Compound; Space group; Method; Conventional cell volume (hexagonal axes) [Å³]; Number of formula units Z
In₄GaN₅; R3̄m, no. 166; PET-MAD-S 1.6 (machine-learned potential); 358.5; 3